formula	space group	functional	result
ThSe	I41md	r2SCAN+rVV10	cell volume V 216.3 Å³; number of atoms in the cell 8
Zr2OsPd2Hg2	#139	DFT (r2SCAN)	cell volume V 260.8 Å³; number of atoms in the cell 14; volume per atom 18.63 Å³
Tl2PtBr5Cl	#107	SevenNet-0 (machine-learned potential)	cell volume V (18 atoms) 565.3 Å³
sphalerite (ZnS)	-	AFQMC	cell volume V 156.7 Å³; number of formula units Z 4
LaYSb2	P4/mmm	DFT (r2SCAN)	cell volume V 130.9 Å³; number of atoms in the cell 4; volume per atom 32.71 Å³
CdSnF6	R-3	r2SCAN+rVV10	cell volume V (hexagonal axes, Z = 3) 340.1 Å³
Y2ZrC3	#12	PET-MAD-S 1.6 (machine-learned potential)	cell volume V 184.5 Å³; number of atoms in the cell 12
clinoenstatite (MgSiO3)	-	DFT (r2SCAN)	cell volume V (40 atoms) 415.2 Å³; volume per atom 10.38 Å³
Ti4C2AsP	P-6m2	r2SCAN+SOC	cell volume V (Z = 1) 103.5 Å³; volume per atom 12.94 Å³
Pt4AlTe4Br3	#164	r2SCAN+rVV10	cell volume V (24 atoms) 735.1 Å³; volume per atom 30.63 Å³
Ir2Ga2Ge	Pbcn	DFT (r2SCAN)	cell volume V (40 atoms) 618.4 Å³
BaReF6	#166	TM	cell volume V (hexagonal axes) 351.5 Å³; number of formula units Z 3